DFT results

## Na3Ge3AsP2 in R3m
r2SCAN results
volume of the unit cell (hexagonal axes): 609.1 Å³
number of atoms in the cell: 27
volume per atom: 22.56 Å³

## P4Ta2O11 in P-1
r2SCAN results
volume of the unit cell (Z = 2): 514.8 Å³